Lu2 Pb1 S4 (Pnma)
functional: DFT-r2SCAN
bulk modulus B: 65 GPa

Ce3 O8 U1 (R3̄m)
functional: r2SCAN+U
magnitude of the U spin magnetic moment with spin-orbit coupling: 0.80 μ_B
total spin mag. moment incl. SO coupling: 1.88 μB per formula unit

MgCdS2 (P212121)
functional: r2SCAN+rVV10
ΔHf: -1.18 eV atom⁻¹

La6 Rh1 Zn1 (I4/mmm)
functional: DFT-r2SCAN
C11: 57.9 GPa
C12: 30.2 GPa
C13: 29.0 GPa
C33: 48.7 GPa
C44: 15.3 GPa
C66: 24.6 GPa

Cl2 Cs1 Hg1 (I4/mmm)
functional: r2SCAN+rVV10
nearest-neighbour Hg–Hg distance: 2.66 Å
dNN(Hg–Cl): 2.82 Å
dNN(Cs–Cl): 3.51 Å

C₁₄H₂₈N₂O₁₂Zn (P1̄)
functional: r2SCAN+rVV10
B/G: 2.31
compressional wave velocity: 4.55 km/s
shear wave velocity: 2.38 km/s
average acoustic velocity: 2.66 km/s
θ_Debye: 391 K
κL,min: 1.3 W/mK

La12Ru6Sn (Im-3)
functional: DFT-r2SCAN
Drude plasma energy ħΩ_p: 2.07 eV
√⟨v_F²⟩: 2.26 ×10⁵ m/s
figure of merit ρ0λ: 29.0 ×10⁻¹⁶ Ω m²

F1 Rh1 Se1 (P3m1)
functional: r2SCAN+rVV10
bulk modulus B: 59 GPa

α-Li₂O (111)/monoclinic nickel phosphorus trisulfide (001)
functional: r2SCAN+rVV10
W_sep: 0.365 J/m2
minimum interfacial distance: 2.62 Å
interface dipole potential step ΔV: -0.506 eV

Ge3 Pa1 (Pm3̄m)
functional: DFT-r2SCAN
Fermi-level DOS including spin-orbit effects: 0.65 per eV per atom

Ni7 Pd1 Si8 (P1̄), at 600 K
functional: DFT-r2SCAN
remark: metallic, and in good metals electrons carry most of the heat; the lattice part leaves out scattering by electrons, so may be too high
single-grain lattice thermal conductivity κl (a axis, 100 nm grain): 2.7 W/mK
lattice contribution to the thermal conductivity along b within one grain of size 100 nm: 2.7 W/mK
κL along c in a single 100 nm grain: 2.5 W/mK

N1 Pt6 Zn2 (Fm3̄m)
functional: DFT-r2SCAN
DOS near EF (about ±0.2 eV): 0.551 states/eV per atom

amorphous C85H15 at 2.180 g/cm³
functional: r2SCAN+rVV10
remark: a learned potential made the glass
Cahill minimum lattice thermal conductivity at 300 K: 1.9 W/mK
high-T Cahill-Watson-Pohl minimum thermal conductivity: 3.6 W/mK
longitudinal acoustic (LA) sound velocity vLA: 11.7 km/s
shear wave velocity: 6.79 km/s

Ga1 Ni1 O4 Rh1 (P4₁22)
functional: r2SCAN+U
net magnetization: 0.00 μB per atom

1L lead iodide supported on tungsten (100)
functional: r2SCAN+rVV10
remark: the sheet didn't stay whole
work of separation without relaxation: 2.794 J/m2
interface distance d: 2.413 Å
work function Φ of the contact: 4.212 eV
vacuum level change (sheet-covered minus bare surface): 0.353 eV

O9 P2 V1 Zn2 (I4cm)
functional: r2SCAN+U and HSE06
maximum polar-mode LO frequency ωLO: 1292 cm-1